DFT results

K2NaSbO4 (space group P2/c, monoclinic) / r2SCAN / volume of the unit cell: 231.4 Å³ / number of formula units Z: 2
FeCo4Ga3 (space group Pmmm) / PBEsol / unit cell volume (Z = 1): 92.02 Å³
LaNi4 (space group R-3m) / PBEsol / cell volume (hexagonal axes): 1507 Å³ / number of formula units Z: 21
Mg4Sn3GeAs8 (space group P1, triclinic) / r2SCAN / conventional cell volume: 430.4 Å³ / number of atoms in the cell: 16
Mn6SiGe (space group P4/mmm, tetragonal) / MACE-MPA-0 (machine-learned potential) / volume of the conventional unit cell: 91.38 Å³ / number of formula units Z: 1 / volume per atom: 11.42 Å³
Pt2Al3 intermetallic (space group P-3m1, trigonal) / PBEsol / unit-cell volume (Z = 1): 79.37 Å³ / volume per atom: 15.87 Å³
AgIn intermetallic (space group P6_3/mmc, hexagonal) / HSE06 / cell volume (Z = 2): 92.72 Å³ / volume per atom: 23.18 Å³
3R-AgAlO2 / r²SCAN+D3(BJ) / volume of the unit cell (hexagonal axes, Z = 3): 130.5 Å³ / volume per atom: 10.88 Å³
Rb2CaSiO4 (space group I-4, tetragonal) / HSE06 / unit cell volume (16 atoms): 288.5 Å³
Ba4CoNi3Ga8 intermetallic (space group Cm, monoclinic) / r2SCAN / conventional cell volume: 699.3 Å³ / number of atoms in the cell: 32
Zr4CoRu3Si4 (zirconium cobalt ruthenium silicide) (space group P-1, triclinic) / r²SCAN+rVV10 / unit-cell volume (Z = 1): 188.5 Å³
rock-salt BaO (space group Fm-3m) / HSE06 / conventional cell volume: 169.1 Å³ / number of formula units Z: 4 / volume per atom: 21.14 Å³
cubic BAs (space group F-43m) / r2SCAN / unit-cell volume: 109.7 Å³ / number of atoms in the cell: 8
AgBr (silver bromide) (space group P4/nmm, tetragonal) / vdW-DF-cx / volume of the conventional unit cell (Z = 2): 101.5 Å³ / volume per atom: 25.37 Å³
Zn4Sn3O10 (zinc tin oxide) (space group P-42_1m, tetragonal) / r2SCAN / unit cell volume (34 atoms): 400.5 Å³ / volume per atom: 11.78 Å³
KLiHgS2 (potassium lithium mercury sulfide) (space group I-4m2, tetragonal) / PBEsol / cell volume: 225.5 Å³ / number of formula units Z: 2 / volume per atom: 22.55 Å³
Gd3NiAlS7 (gadolinium nickel aluminum sulfide) (space group P6_3, hexagonal) / r2SCAN / unit-cell volume: 497.8 Å³ / number of atoms in the cell: 24
Al3GaTeSeS2 (space group P1, triclinic) / SevenNet-l3i5 (machine-learned potential) / cell volume V: 428.3 Å³ / number of atoms in the cell: 16
Mg4CuSi (space group I422) / N12 / cell volume (Z = 2): 212.3 Å³
Cs2BeHfSe4 (space group Fddd) / r²SCAN+rVV10 / unit cell volume (64 atoms): 2158 Å³
PdCuAl2 intermetallic (space group P4/mmm, tetragonal) / PET-OMAD-S (machine-learned potential) / volume of the unit cell (Z = 1): 54.08 Å³
Pd5InAl2 intermetallic (space group I4/mmm, tetragonal) / r2SCAN / volume of the conventional unit cell (Z = 2): 243.0 Å³ / volume per atom: 15.19 Å³
In2Al4NP5 (space group Cm, monoclinic) / PBEsol / unit cell volume: 481.1 Å³ / number of atoms in the cell: 24
Cd3SnSe3Te (space group P3m1, trigonal) / PBEsol+D3(BJ) / unit cell volume (8 atoms): 242.1 Å³